## MoPt2Ge2Si (Pmc21)
r2SCAN results
CIELAB lightness: 73
a* (CIELAB colour): 1
CIELAB b* (+ yellow, − blue): 0.00
C*: 1